reidite (O₄SiZr) in I4₁/a, No. 88, Al dopant on a Si site (Al_Si), in the growth that favours it most by r²SCAN with HSE06 band edges -> defect formation energy ΔHD,q (q = +2, EF = EV) 1.86 eV, defect formation energy ΔHD,q (q = +1, EF = EV) 1.57 eV, defect formation energy ΔHD,q (q = 0, EF = EV) 1.70 eV, defect formation energy ΔHD,q (q = -1, EF = EV) 2.71 eV
BaSr2O3 in P-3m1, N on O's site, site 2d at 1/3 2/3 0.82, in the growth that favours it most by r²SCAN with HSE06 band edges (remark: further charges may be stable) -> defect formation energy ΔHD,q (q = 0, EF = EV) 1.29 eV, defect formation energy ΔHD,q (q = -1, EF = EV) 3.82 eV
Al₂As₄Sr₃ in C2/c, No. 15, O dopant on an As site (O_As), site 8f at 0.16 0.08 0.57, in the growth that favours it most by r²SCAN+rVV10 with HSE06 band edges (remark: further charges may be stable) -> defect formation energy ΔHD,q (q = +1, EF = EV) 0.77 eV, defect formation energy ΔHD,q (q = -1, EF = EV) 3.43 eV
O₆Si₂Zr in C2/c, No. 15, Si-site vacancy (V_Si), in the growth that favours it most by r²SCAN with HSE06 band edges (remark: further charges may be stable) -> defect formation energy ΔHD,q (q = +4, EF = EV) 2.97 eV, defect formation energy ΔHD,q (q = +3, EF = EV) 2.36 eV, defect formation energy ΔHD,q (q = +2, EF = EV) 3.01 eV, defect formation energy ΔHD,q (q = +1, EF = EV) 4.53 eV, defect formation energy ΔHD,q (q = 0, EF = EV) 7.03 eV, defect formation energy ΔHD,q (q = -1, EF = EV) 9.85 eV
α-quartz O₂Si in P3₂21, No. 154, Pt at an interstitial site (Ptᵢ), in the growth that favours it most by r²SCAN with HSE06 band edges (remark: further charges may be stable) -> defect formation energy ΔHD,q (q = +3, EF = EV) 0.06 eV, defect formation energy ΔHD,q (q = +2, EF = EV) 0.00 eV, defect formation energy ΔHD,q (q = 0, EF = EV) 5.19 eV, defect formation energy ΔHD,q (q = -1, EF = EV) 11.33 eV, defect formation energy ΔHD,q (q = -2, EF = EV) 17.42 eV
BaGa₂O₈Si₂ in C2/c, No. 15, Cr dopant on a Ga site (Cr_Ga), site 8f at 0.13 0.43 0.89, in the growth that favours it most by r²SCAN with HSE06 band edges -> defect formation energy ΔHD,q (q = -3, EF = EV) 19.07 eV
SrTaF7 in P21/m, La on Sr's site, in the growth that favours it most by r²SCAN with HSE06 band edges (remark: further charges may be stable; Its formation energy is below zero at every Fermi level, so either the crystal takes up this defect in bulk, or a competing phase that would limit it isn't listed) -> defect formation energy ΔHD,q (q = +1, EF = EV) -6.20 eV, defect formation energy ΔHD,q (q = 0, EF = EV) -0.18 eV
Ga4SnSb2Se in I-42m, Sb on Se's site, in the growth that favours it most by r²SCAN+rVV10 with HSE06 band edges -> defect formation energy ΔHD,q (q = 0, EF = EV) 0.23 eV, defect formation energy ΔHD,q (q = -1, EF = EV) 0.25 eV
InAlSb2 in R3m, Mn on In's site, in the growth that favours it most by r²SCAN+rVV10 with HSE06 band edges (remark: further charges may be stable) -> defect formation energy ΔHD,q (q = -2, EF = EV) 2.84 eV
Ag2BeSnSe4 in I-42m, Se vacancy, in the growth that favours it most by r²SCAN+rVV10 with HSE06 band edges (remark: further charges may be stable) -> defect formation energy ΔHD,q (q = 0, EF = EV) 0.97 eV
CaAl2Si2-type As₂BaCd₂ in P3̄m1, No. 164, C dopant on an As site (C_As), in the growth that favours it most by r²SCAN+rVV10 with HSE06 band edges -> defect formation energy ΔHD,q (q = 0, EF = EV) 3.83 eV, defect formation energy ΔHD,q (q = -1, EF = EV) 3.84 eV
8H-CSi, P dopant on a Si site (P_Si), site 2b at 1/3 2/3 0.38, in the growth that favours it most by r²SCAN with HSE06 band edges (remark: further charges may be stable) -> defect formation energy ΔHD,q (q = +1, EF = EV) -1.42 eV, defect formation energy ΔHD,q (q = 0, EF = EV) 1.18 eV
anatase TiO2 in I41/amd, interstitial As, in the growth that favours it most by r²SCAN with HSE06 band edges (remark: further charges may be stable) -> defect formation energy ΔHD,q (q = +5, EF = EV) -11.09 eV, defect formation energy ΔHD,q (q = +3, EF = EV) -5.29 eV
Bi₂Ge₃O₉ in P6₃/m, No. 176, F dopant on an O site (F_O), site 12i at 0.08 0.65 0.6, in the growth that favours it most by r²SCAN with HSE06 band edges -> defect formation energy ΔHD,q (q = +1, EF = EV) -1.77 eV, defect formation energy ΔHD,q (q = -1, EF = EV) 4.10 eV
Mo₄O₁₅Y₂ in P2₁/c, No. 14, O-site vacancy (V_O), site 4e at 0.28 0.65 0.08, in the growth that favours it most by r²SCAN with HSE06 band edges (remark: further charges may be stable) -> defect formation energy ΔHD,q (q = +2, EF = EV) -4.57 eV, defect formation energy ΔHD,q (q = +1, EF = EV) -1.72 eV
zinc blende InP in F4̄3m, No. 216, Si dopant on a P site (Si_P), in the growth that favours it most by r²SCAN+rVV10 with HSE06 band edges -> defect formation energy ΔHD,q (q = 0, EF = EV) 1.58 eV, defect formation energy ΔHD,q (q = -1, EF = EV) 1.77 eV
AlSnSbO6 in P-31c, Sb on Sn's site, in the growth that favours it most by r²SCAN with HSE06 band edges (remark: further charges may be stable) -> defect formation energy ΔHD,q (q = +1, EF = EV) -2.60 eV, defect formation energy ΔHD,q (q = -1, EF = EV) 4.53 eV
Au₃Sb₄Y₃ in I4̄3d, No. 220, Ba dopant on an Au site (Ba_Au), in the growth that favours it most by r²SCAN with HSE06 band edges (remark: further charges may be stable) -> defect formation energy ΔHD,q (q = +1, EF = EV) 5.82 eV, defect formation energy ΔHD,q (q = 0, EF = EV) 6.78 eV, defect formation energy ΔHD,q (q = -1, EF = EV) 7.90 eV
PbSnTe₂ in R3m, No. 160, In dopant on a Sn site (In_Sn), in the growth that favours it most by r²SCAN+rVV10 with HSE06 band edges -> defect formation energy ΔHD,q (q = +1, EF = EV) -0.07 eV, defect formation energy ΔHD,q (q = -1, EF = EV) 0.48 eV
Nb₂O₉Sr₄ in P6₃/m, No. 176, Sr self-interstitial (Srᵢ), in the growth that favours it most by r²SCAN with HSE06 band edges (remark: further charges may be stable) -> defect formation energy ΔHD,q (q = +2, EF = EV) -5.76 eV, defect formation energy ΔHD,q (q = +1, EF = EV) -2.42 eV, defect formation energy ΔHD,q (q = 0, EF = EV) 1.57 eV
ErKO₂ in R3̄m, No. 166, Er self-interstitial (Erᵢ), in the growth that favours it most by r²SCAN with HSE06 band edges (remark: further charges may be stable) -> defect formation energy ΔHD,q (q = +3, EF = EV) -4.49 eV, defect formation energy ΔHD,q (q = +2, EF = EV) -0.25 eV, defect formation energy ΔHD,q (q = +1, EF = EV) 4.45 eV
Ba4TiSb4 in P42/nmc, Cr on Ti's site, in the growth that favours it most by r²SCAN+rVV10 with HSE06 band edges (remark: further charges may be stable) -> defect formation energy ΔHD,q (q = +2, EF = EV) 1.76 eV, defect formation energy ΔHD,q (q = +1, EF = EV) 1.12 eV, defect formation energy ΔHD,q (q = 0, EF = EV) 0.96 eV, defect formation energy ΔHD,q (q = -1, EF = EV) 1.56 eV, defect formation energy ΔHD,q (q = -2, EF = EV) 2.37 eV, defect formation energy ΔHD,q (q = -3, EF = EV) 3.43 eV
Sr(SCN)2 in C2/c, Cl on S's site, in equilibrium with the phases into which the crystal would decompose by r²SCAN with HSE06 band edges -> defect formation energy ΔHD,q (q = +1, EF = EV) 1.21 eV, defect formation energy ΔHD,q (q = 0, EF = EV) 3.12 eV, defect formation energy ΔHD,q (q = -1, EF = EV) 4.30 eV
GeO in Pca2₁, No. 29, Mg dopant on a Ge site (Mg_Ge), in the growth that favours it most by r²SCAN+rVV10 with HSE06 band edges -> defect formation energy ΔHD,q (q = 0, EF = EV) 1.32 eV, defect formation energy ΔHD,q (q = -1, EF = EV) 3.20 eV, defect formation energy ΔHD,q (q = -2, EF = EV) 5.10 eV
wurtzite-stannite Cu₂GeHgS₄, Sb dopant on a Ge site (Sb_Ge), in the growth that favours it most by r²SCAN with HSE06 band edges -> defect formation energy ΔHD,q (q = +1, EF = EV) 0.55 eV, defect formation energy ΔHD,q (q = 0, EF = EV) 1.44 eV, defect formation energy ΔHD,q (q = -1, EF = EV) 2.63 eV
high-temperature clinoenstatite (MgO₃Si), O-site vacancy (V_O), site 8f at 0.12 0.25 0.16, in the growth that favours it most by r²SCAN with HSE06 band edges (remark: further charges may be stable) -> defect formation energy ΔHD,q (q = +2, EF = EV) -5.31 eV, defect formation energy ΔHD,q (q = +1, EF = EV) -1.40 eV, defect formation energy ΔHD,q (q = 0, EF = EV) 1.56 eV
Al₂O₇Si₂ in C2/c, No. 15, F dopant on an O site (F_O), site 8f at 0.21 0.42 0.11, in the growth that favours it most by r²SCAN with HSE06 band edges -> defect formation energy ΔHD,q (q = +1, EF = EV) -2.91 eV, defect formation energy ΔHD,q (q = 0, EF = EV) 2.98 eV, defect formation energy ΔHD,q (q = -1, EF = EV) 7.66 eV
CaCdSe₄Sn₂ in P2/m, No. 10, Ca-site vacancy (V_Ca), in the growth that favours it most by r²SCAN+rVV10 with HSE06 band edges -> defect formation energy ΔHD,q (q = 0, EF = EV) 0.23 eV, defect formation energy ΔHD,q (q = -1, EF = EV) 0.23 eV, defect formation energy ΔHD,q (q = -2, EF = EV) 0.23 eV
bulk Janus 3R-MoSSe, F dopant on a S site (F_S), in the growth that favours it most by r²SCAN+rVV10 with HSE06 band edges -> defect formation energy ΔHD,q (q = +1, EF = EV) 0.72 eV, defect formation energy ΔHD,q (q = 0, EF = EV) 1.50 eV, defect formation energy ΔHD,q (q = -1, EF = EV) 2.78 eV
α-AlLi₅O₄, Ho dopant on a Li site (Ho_Li), site 8c at 0.17 0.62 0.61, in the growth that favours it most by r²SCAN with HSE06 band edges (remark: further charges may be stable) -> defect formation energy ΔHD,q (q = +2, EF = EV) -6.00 eV, defect formation energy ΔHD,q (q = +1, EF = EV) -0.97 eV, defect formation energy ΔHD,q (q = 0, EF = EV) 4.79 eV
wurtzite AsGa, Sm dopant on a Ga site (Sm_Ga), in the growth that favours it most by r²SCAN with HSE06 band edges -> defect formation energy ΔHD,q (q = 0, EF = EV) 2.46 eV, defect formation energy ΔHD,q (q = -1, EF = EV) 4.64 eV, defect formation energy ΔHD,q (q = -2, EF = EV) 6.01 eV
Sr2ZnPdO5 in Cmc21, Li on Zn's site, in equilibrium with the phases into which the crystal would decompose by r²SCAN with HSE06 band edges (remark: further charges may be stable) -> defect formation energy ΔHD,q (q = +1, EF = EV) 0.75 eV, defect formation energy ΔHD,q (q = -1, EF = EV) 2.07 eV